compound, symmetry, case, method, result
Cr2NdSi2, I4/mmm, -, r2SCAN, wavelength (dip in reflectance) 460 nm; reflectance (dip in reflectance) 44 %
SnCaS3, R-3, 300 K, r2SCAN, lattice thermal conductivity (a) 3.9 W/(m K); lattice thermal conductivity (b) 3.9 W/(m K); lattice thermal conductivity (c) 3.4 W/(m K)